DFT results

formula, symmetry, system, theory, remark, result
Fe2ScSnO6, P1, -, r²SCAN+U and HSE06, signs depend on the cell's orientation, piezoelectric constant d21 -0.8 pC/N; piezoelectric constant d22 1.2 pC/N; piezoelectric constant d23 -0.3 pC/N; piezoelectric constant d24 -5.0 pC/N; piezoelectric constant d25 0.6 pC/N; piezoelectric constant d26 -1.4 pC/N
Pm-3m NbIr3(100) on Cm B4C(010), -, -, r²SCAN+rVV10, -, shortest interatomic distance across the interface 2.08 Å
trigonal BiMg4CaSrSb3, #156, -, r²SCAN, -, cell volume per atom 29.8 Å3/atom
rhombohedral AlZnAsS, #160, -, r²SCAN's bands fitted to HSE06's (with spin-orbit coupling), -, E_CBM − E_VBM of the bands used (HSE06+SOC) 2.24 eV
orthorhombic AlB4N5, #44, 6 GPa, PET-OMat-S (machine-learned potential), -, direction-averaged lattice contribution to the thermal conductivity at 300 K 170.2 W/(m K); directionally averaged lattice thermal conductivity at 300 K without isotope scattering 191.8 W/(m K)
Sc3Ir2Mg3, P-62m, -, r²SCAN, -, cell volume per atom 19.8 Å3/atom
orthorhombic AuAgBa4O6, #63, "gold-on-barium antisite defect (Au(Ba)), 8g site at (0.15, 0.93, 0.25)", HSE06, further charges may be stable, (0/−1) level relative to the valence band maximum 0.58 eV; (0/−1) level's depth below the conduction band minimum 2.49 eV; (−1/−3) level relative to the valence band maximum 2.53 eV; (−1/−3) level's depth below the conduction band minimum 0.53 eV
tetragonal In2Pt2Sr, #139, -, r²SCAN, -, L* value 77; CIELAB a* 7; colour coordinate b* 2; chroma (C*ab) 8
orthorhombic ordered TiRh2Si0.5Ge0.5, #65, (001)-plane biaxial strain: +0.75%, PBEsol, -, cell parameter a 5.587 Å; b 7.144 Å; lattice constant c 5.527 Å; ρ 9.154 g/cm3; mean nearest-neighbour (NN) spacing 2.651 Å; shortest bond length from Si to its first coordination sphere 2.647 Å
ScRu4Sn6, I-42m, -, r²SCAN, -, volume-normalized absorption cross section of a small nanosphere in water (400–700 nm) 10 μm²/μm³; volume-normalized absorption cross section of a small nanosphere in water (700–1350 nm) 4.3 μm²/μm³
LaVSi, P4/nmm, -, r²SCAN, -, absorptive part of the interband relative permittivity at 3 eV 17; absorptive part of the interband relative permittivity at 5 eV 7.4
tetragonal ordered Mg0.5Cd0.5SnP2, #82, -, r²SCAN+rVV10, -, zz component of the P electric-field-gradient tensor in its principal axis system -7.55 ×10²¹ V/m²; EFG asymmetry parameter η at the P site 0.71